Calculated properties

Ni9O10 (space group P-1) | r2SCAN+U | constant-volume heat capacity at 50 K 28 J/(mol K) | constant-volume heat capacity at 100 K 127 J/(mol K) | constant-volume heat capacity at 200 K 294 J/(mol K) | constant-volume heat capacity at 298 K 372 J/(mol K) | constant-volume heat capacity at 600 K 445 J/(mol K) | constant-volume heat capacity at 1000 K 464 J/(mol K)
RhCo2Ni8 (space group C2/m), -1.6% biaxial strain in the (010) plane | PBEsol+DMFT | electronic specific heat coefficient C<sub>el</sub>/T 183.6 mJ/(mol K²)
TaVPt<sub>4</sub>Ni<sub>2</sub> (space group C222, No. 21) | PBEsol+DMFT | electronic specific heat coefficient C<sub>el</sub>/T 17.488 mJ/(mol K²)
Bi<sub>2</sub>O<sub>3</sub>-PbO glass (molar ratio 49.3:50.7) | r2SCAN+rVV10 (remark: a learned potential made the glass; the cells have voids) | vibrational entropy at 300 K 3.86 k_B per atom | E<sub>ZPE</sub> 45.4 meV/atom
HfFeNiSi<sub>2</sub>(100) (space group I-4m2, No. 119), thickness t = 7.4 Å | PBEsol+DMFT | electronic specific heat coefficient C<sub>el</sub>/T 12.670 mJ/(mol K²)
CaY<sub>4</sub>Pt<sub>5</sub> (space group P4/mmm, No. 123) | DFT (r2SCAN) | energy above the convex hull 52 meV/atom | cohesive energy per atom 5.92 eV atom⁻¹ | total density of states (TDOS) at E<sub>F</sub> 0.48 per eV per atom | Sommerfeld parameter γ from the bare DOS at E<sub>F</sub> 11.2 mJ/(mol K²) | density 10.76 g cm⁻³ | ΔH<sub>f</sub> (incl. SOC) -1.184 eV atom⁻¹
NiTi (space group P31m, No. 157), uniaxial [0001] strain of -2% | PBEsol+DMFT | electronic specific heat coefficient C<sub>el</sub>/T 7.626 mJ/(mol K²)
Mg<sub>2</sub>Sc<sub>6</sub>N (space group Fm-3m, No. 225) | DFT (r2SCAN) | frequency of the lowest Γ-point optical mode (negative values denote imaginary frequencies) 66.87 1/cm | orientation-averaged linear thermal expansion coefficient α<sub>L</sub>(300 K) 9.489 ppm/K | macroscopic Grüneisen parameter at 300 K 1.026 | isobaric heat capacity at 300 K 211.23 J/(mol K) | entropy (298.15 K) 250.56 J/(mol K)
CdGa4As4Se (space group R3m) | DFT (r2SCAN) | constant-volume heat capacity at 50 K 76 J/(mol K) | constant-volume heat capacity at 100 K 155 J/(mol K) | constant-volume heat capacity at 200 K 217 J/(mol K) | constant-volume heat capacity at 298 K 234 J/(mol K) | constant-volume heat capacity at 600 K 245 J/(mol K) | constant-volume heat capacity at 1000 K 248 J/(mol K)
Ca<sub>2</sub>FePt<sub>3</sub>Si<sub>4</sub> (space group P-4m2, No. 115) | DFT (r2SCAN) | energy above the convex hull 19 meV/atom | cohesive energy per atom 5.32 eV atom⁻¹ | total density of states (TDOS) at E<sub>F</sub> 0.37 per eV per atom | Sommerfeld parameter γ from the bare DOS at E<sub>F</sub> 8.7 mJ/(mol K²) | density 8.10 g cm⁻³ | ΔH<sub>f</sub> (incl. SOC) -0.858 eV atom⁻¹
Co<sub>4</sub>CuAl<sub>3</sub> (space group P4mm, No. 99) | PBEsol+DMFT | electronic specific heat coefficient C<sub>el</sub>/T 120.80 mJ/(mol K²)
Sr<sub>2</sub>AgHg (space group Amm2, No. 38) | DFT (r2SCAN) | energy above the convex hull 14 meV/atom | cohesive energy per atom 2.15 eV atom⁻¹ | total density of states (TDOS) at E<sub>F</sub> 0.65 per eV per atom | Sommerfeld parameter γ from the bare DOS at E<sub>F</sub> 6.16 mJ/(mol K²) | density 6.16 g cm⁻³ | ΔH<sub>f</sub> (incl. SOC) -0.456 eV atom⁻¹
AgCu2Se3 (space group Cc) | DFT (r2SCAN) | energy above the convex hull 65 meV/atom | cohesive energy per atom 3.15 eV atom⁻¹ | total density of states (TDOS) at E<sub>F</sub> 0.82 per eV per atom | Sommerfeld parameter γ from the bare DOS at E<sub>F</sub> 11.58 mJ/(mol K²) | density 5.99 g cm⁻³
LaTiAsO<sub>2</sub> (space group Cmcm, No. 63) | DFT (r2SCAN) | constant-volume heat capacity at 50 K 21.0 J/(mol K) | constant-volume heat capacity at 100 K 56.5 J/(mol K) | constant-volume heat capacity at 200 K 93.5 J/(mol K) | constant-volume heat capacity at 298 K 107.5 J/(mol K) | constant-volume heat capacity at 600 K 120.0 J/(mol K) | constant-volume heat capacity at 1000 K 123.0 J/(mol K)
Ti<sub>2</sub>TaW<sub>5</sub> (space group C2/m, No. 12) | PBEsol+DMFT | electronic specific heat coefficient C<sub>el</sub>/T 19.344 mJ/(mol K²)
RuPdAs (space group P4/nmm) | PBEsol+DMFT | electronic specific heat coefficient C<sub>el</sub>/T 11.898 mJ/(mol K²)
Ta<sub>7</sub>Ir (space group Pm-3, No. 200) | DFT (r2SCAN) | energy above the convex hull 11 meV/atom | cohesive energy per atom 8.12 eV atom⁻¹ | total density of states (TDOS) at E<sub>F</sub> 0.90 per eV per atom | Sommerfeld parameter γ from the bare DOS at E<sub>F</sub> 16.96 mJ/(mol K²) | density 17.17 g cm⁻³ | ΔH<sub>f</sub> (incl. SOC) -0.281 eV atom⁻¹
Ag3Sn with Cu on 4 of 18 Ag sites and Sb on 1 of 6 Sn sites | DFT (r2SCAN) (remark: it fails the test of stability) | reaction volume change ΔV/V<sub>0</sub> (elements → compound) -5.95 % | ΔH<sub>f</sub> 0.0371 eV/atom | E<sub>hull</sub> (compound itself excluded from the hull) 0.058 eV/atom
CuNiAuO<sub>4</sub> (space group Imma, No. 74) | r2SCAN+U | energy above the convex hull 145 meV/atom | total density of states (TDOS) at E<sub>F</sub> 0.35 per eV per atom | Sommerfeld parameter γ from the bare DOS at E<sub>F</sub> 5.74 mJ/(mol K²) | density 8.16 g cm⁻³ | ΔH<sub>f</sub> (incl. SOC) -0.569 eV atom⁻¹
YRuCo<sub>2</sub>Ga<sub>4</sub>(10-10) (space group R-3m, No. 166), thickness t = 3.5 Å | PBEsol+DMFT | electronic specific heat coefficient C<sub>el</sub>/T 59.152 mJ/(mol K²)
TiNbCoSi2 (space group I-4m2), at 7.5 GPa | PBEsol+DMFT | electronic specific heat coefficient C<sub>el</sub>/T 33.430 mJ/(mol K²)
Sc<sub>12</sub>Cu<sub>5</sub>In (space group Immm, No. 71) | DFT (r2SCAN) | energy above the convex hull 27 meV/atom | cohesive energy per atom 4.12 eV atom⁻¹ | total density of states (TDOS) at E<sub>F</sub> 0.71 per eV per atom | Sommerfeld parameter γ from the bare DOS at E<sub>F</sub> 30.1 mJ/(mol K²) | density 4.36 g cm⁻³
SiO<sub>2</sub>-Al<sub>2</sub>O<sub>3</sub> glass (molar ratio 72.6:27.4) | r2SCAN+rVV10 (remark: a learned potential made the glass) | vibrational entropy at 300 K 1.70 k_B per atom | E<sub>ZPE</sub> 99.1 meV/atom
Mg<sub>2</sub>Ga<sub>2</sub>Te<sub>5</sub> (space group P-3m1, No. 164) | r2SCAN+rVV10 | phonon contribution to the entropy (T = 50 K) 63.9 J/(mol K) | phonon contribution to the entropy (T = 100 K) 153.9 J/(mol K) | phonon contribution to the entropy (T = 200 K) 283.5 J/(mol K) | phonon contribution to the entropy (T = 298 K) 367.2 J/(mol K) | phonon contribution to the entropy (T = 600 K) 521.1 J/(mol K) | phonon contribution to the entropy (T = 1000 K) 634.5 J/(mol K)
Ca<sub>2</sub>SbAs<sub>2</sub> (space group P4/mbm, No. 127) | r2SCAN+rVV10 | energy above the convex hull 104 meV/atom | cohesive energy per atom 3.60 eV atom⁻¹ | total density of states (TDOS) at E<sub>F</sub> 0.27 per eV per atom | Sommerfeld parameter γ from the bare DOS at E<sub>F</sub> 3.25 mJ/(mol K²) | density 4.76 g cm⁻³ | ΔH<sub>f</sub> (incl. SOC) -0.929 eV atom⁻¹
Ca2NAt (space group R-3m) | DFT (r2SCAN) | phonon contribution to the entropy (T = 50 K) 17.2 J/(mol K) | phonon contribution to the entropy (T = 100 K) 47.6 J/(mol K) | phonon contribution to the entropy (T = 200 K) 97.6 J/(mol K) | phonon contribution to the entropy (T = 298 K) 132.4 J/(mol K) | phonon contribution to the entropy (T = 600 K) 199.2 J/(mol K) | phonon contribution to the entropy (T = 1000 K) 249.6 J/(mol K)
KSr(BH<sub>4</sub>)<sub>3</sub> (space group Pna2<sub>1</sub>, No. 33) | DFT (r2SCAN) | constant-volume heat capacity at 50 K 51 J/(mol K) | constant-volume heat capacity at 100 K 102 J/(mol K) | constant-volume heat capacity at 200 K 158 J/(mol K) | constant-volume heat capacity at 298 K 190 J/(mol K) | constant-volume heat capacity at 600 K 269 J/(mol K) | constant-volume heat capacity at 1000 K 335 J/(mol K)
YScBiTe (space group R3m, No. 160) | r2SCAN+rVV10 | energy above the convex hull 80 meV/atom | cohesive energy per atom 4.58 eV atom⁻¹ | total density of states (TDOS) at E<sub>F</sub> 0.37 per eV per atom | Sommerfeld parameter γ from the bare DOS at E<sub>F</sub> 3.44 mJ/(mol K²) | density 6.90 g cm⁻³ | ΔH<sub>f</sub> (incl. SOC) -1.165 eV atom⁻¹
NdIrGe (space group Pnma) | DFT (r2SCAN) (remark: 4f levels left out) | energy above the convex hull 11 meV/atom | total density of states (TDOS) at E<sub>F</sub> 0.56 per eV per atom | Sommerfeld parameter γ from the bare DOS at E<sub>F</sub> 3.96 mJ/(mol K²) | density 11.29 g cm⁻³ | ΔH<sub>f</sub> (incl. SOC) -0.904 eV atom⁻¹
BaRhPtIn<sub>2</sub>(100) (space group P4/nmm, No. 129), thickness t = 4.6 Å | PBEsol+DMFT | electronic specific heat coefficient C<sub>el</sub>/T 8.055 mJ/(mol K²)
AgIn<sub>3</sub> (space group Pm-3m, No. 221) | DFT (r2SCAN) | energy above the convex hull 7 meV/atom | cohesive energy per atom 2.56 eV atom⁻¹ | total density of states (TDOS) at E<sub>F</sub> 0.35 per eV per atom | Sommerfeld parameter γ from the bare DOS at E<sub>F</sub> 3.24 mJ/(mol K²) | density 7.43 g cm⁻³
TiZn<sub>2</sub>Sb (space group I-4m2, No. 119), in the unit cell of ZrZn<sub>2</sub>Sb | PBEsol+DMFT | electronic specific heat coefficient C<sub>el</sub>/T 6.240 mJ/(mol K²)